Computed values

| compound | space group | theory | remark | result |
|---|---|---|---|---|
| monoclinic holmium copper oxide HoCuO₂ | P2₁/c, monoclinic | r2SCANh | 4f moments left out | net moment 0.00 μB/formula unit |
| hexagonal niobium chromium boride Nb₂CrB₆ | P6/mmm, hexagonal | r2SCAN | - | net moment 2.40 μB per formula unit |
| Cr3Mn2 | I4/mmm | r2SCAN+rVV10 | the magnetic order is undecided | net moment 3.6 μB per formula unit |
| tetragonal titanium niobium oxide TiNbO₄ | I4̄m2, tetragonal | r2SCAN | - | total magnetic moment 0.68 μB/formula unit |
| monoclinic hafnium aluminum phosphide Hf₆AlP₂ | P2₁/c, monoclinic | r2SCAN+rVV10 | - | magnetic moment per formula unit 0.00 μB |
| orthorhombic InSbSe₃ | Cmc2₁, orthorhombic | rev-vdW-DF2 | - | total magnetic moment 0.00 μB/formula unit |
| trigonal bismuth aluminum oxide BiAl₃O₆ | P3̄1m, trigonal | r2SCAN+rVV10 | - | net magnetic moment 0.00 μB per formula unit |
| W8Mo | I4/mmm | r2SCAN | - | net magnetic moment 0.00 μB/formula unit |
| monoclinic Ru₄Ir₃RhCo₂ intermetallic | C2, monoclinic | PBEsol | another spin order may be lower | net magnetic moment 1.44 μB/formula unit |
| Heusler TmAu2In | Fm-3m | PBE+U | other calculations of this phase find no net moment | net magnetic moment 1.04 μB/formula unit |
| trigonal magnesium thioindate (MgIn₂S₄) | P3m1, trigonal | r2SCAN+rVV10 | - | total magnetic moment 0.00 μB/formula unit |
| orthorhombic potassium nickel oxide K₂NiO₃ | Pnma, orthorhombic | r2SCAN+U | - | total magnetic moment 0.00 μB per formula unit |
| rhombohedral YMn₂Cd intermetallic | R3m, rhombohedral | PBEsol | doubtful | net magnetic moment 0.31 μB/formula unit |
| cubic molybdenum aluminum carbide Mo₃Al₂C | P4₁32, cubic | r2SCAN+rVV10 | - | total spin moment per formula unit 0.00 μB |
| triclinic platinum tin technetium sulfide Pt₇Sn₈TcS₈ | P1, triclinic | r2SCANh | - | total magnetic moment per formula unit 0.00 μB |
| tetragonal Ca₂Cd₁₂F₁₇Te₉Tl₇ | P4̄m2, tetragonal | r2SCAN+rVV10 | - | total magnetic moment 0.00 μB per formula unit |